tetragonal MoFeAl (I4mm, No. 107) by DFT-PBEsol → unit cell volume (6 atoms) 77.13 Å³
SrMgF4 (R-3m) by PET-MAD-S 1.6 (machine-learned potential) → unit cell volume (hexagonal axes, Z = 3) 234.2 Å³, volume per atom 13.01 Å³
InCl3 (C2/m) by RPBE → unit cell volume 571.7 Å³, number of atoms in the cell 16
rhombohedral GaIn4As3Sb2 (R3m, No. 160) by PET-OMat-S (machine-learned potential) → unit cell volume (hexagonal axes) 932.1 Å³, number of formula units Z 3, volume per atom 31.07 Å³